Compound & Symmetry & Method & DOS at E$_{F}$ with SOC [per eV per atom] \\
\hline
Pd$_{3}$GaSb & P2$_{1}$/m & r²SCAN & 0.31 \\
HfAgGe & I4/mmm & r²SCAN & 0.24 \\
ZnPo & P63mc & r2SCAN+rVV10 & 0.003 \\
Sc$_{6}$NiBi$_{2}$ & P-62m & r²SCAN & 0.66 \\